Simulation summary

| Formula | Space group | System | Method | Remark | Result |
|---|---|---|---|---|---|
| monoclinic AgAlSeS (111̄) surface | Cc | terminated by S over Al, from the bulk band edges | HSE06 hybrid DFT | - | E_vac − E_VBM 6.67 eV |
| monoclinic TlCl₃ | C2/m | - | r²SCAN+rVV10 shifted to the HSE06 gap | - | index of refraction at 589 nm for light polarized 39° from the c-axis 2.05; n (λ = 589 nm, E at 19° to a) 2.07; refractive index at 589 nm for light polarized along b 2.07 |
| triclinic C₁₈H₁₀Cl₂O₂Se₂ | P1̄ | - | r²SCAN+D3(BJ) | - | atomic volume 11.3 Å³/atom |
| monoclinic ZrTa₅Ru₆ (001) surface | P2/m | t_film = 6.8 Å | r²SCAN+SOC | - | density of states within about 0.2 eV of the Fermi energy 0.563 states/eV per atom |
| triclinic ordered Sb₂Se₂.₂₅S₀.₇₅ | P1̄ | - | r²SCAN + SOC | The undoped crystal's own electrons and holes change the coefficient by 10 μV/K or more up to 10¹⁸ per cm³ at 900 K, and the second set's often at heavier doping and lower temperature too. Those values hang on the gap, and on giving electrons and holes the same relaxation time. r2SCAN usually makes a gap too narrow. In the DFT code and without spin-orbit coupling, HSE06 gives these bands a gap of 1.48 eV | 600 K conductivity-to-relaxation-time ratio (undoped) 0.00023 ×10¹⁸ per Ω m s; 900 K conductivity-to-relaxation-time ratio (undoped) 0.014 ×10¹⁸ per Ω m s |
| monoclinic HfO2 | P21/c | interstitial N | r2SCAN meta-GGA | N_i can rearrange into a lower defect | metastable (2-/-) double acceptor level above the valence band 3.51 eV |
| tetragonal BaZn₂P₂ | I4/mmm | - | r2SCAN meta-GGA | - | magnetic moment per atom 0.00 Bohr magnetons per atom |
| tetragonal Cu₃Al | I4/mmm | Pd-for-Cu substitution (Pd_Cu) (site 2 of 2), Pd doping level: 6.67% | HSE03 | - | density of states within about 0.4 eV of the Fermi energy 0.254 states/eV per atom |
| Ca6Zn2O | P21/c | - | r2SCAN meta-GGA | - | μ_0M_s 0.003 T; DOS spin polarization at E_F -6 % |
| rhombohedral RhTe₆I₃ | R3̄c | evaluated at temperature T = 300 K | r²SCAN+rVV10 | - | single-grain lattice thermal conductivity κ_l (a axis, 100 nm grain) 0.38 W/mK; κ_L along b in a single 100 nm grain 0.38 W/mK; c-axis κ_ph within one 100 nm crystallite 1.5 W/mK |
| TcCd11As24 | C222 | - | r²SCAN+rVV10 | - | formation energy per atom -0.06 eV/atom |
| tetragonal CuAuZn₂ | P4/mmm | - | r2SCAN meta-GGA | - | bulk modulus B_0 134 GPa |
| rhombohedral Ba₃Pd₂Ag | R3̄c | - | r2SCAN meta-GGA | - | N(E_F) 0.61 per eV per atom |
| monoclinic Li₆Nd(BO₃)₃ | P2₁/c | - | r2SCAN meta-GGA | - | modulus of rigidity (G) 39.3 GPa; Young's modulus E 101 GPa; Poisson's ratio σ 0.29; theoretical density 3.08 g/cm3; bulk modulus (K) 78.5 GPa; universal anisotropy factor A_U 0.49 |
| quartz (SiO₂) | P3₂21 | Na interstitial (Naᵢ) | PBE0 | the host may rearrange around Na_i(-1) | (-/+) transition level above the valence band 7.18 eV |
| monoclinic LiGd₂OsO₆ | P2₁/c | - | r2SCAN meta-GGA | - | magnitude of the Gd quadrupole coupling constant 444 MHz; max. NQR freq. (Gd) 227 MHz |